compound & space group & functional & short-range HFX fraction α$_{SR}$ (tuned) [%] & spread of the Wannier function used for tuning [Å²] \\
\hline
Sc6WO12 & R-3 & an optimally tuned hybrid (PBE-based) & 26.5 & 1.10 \\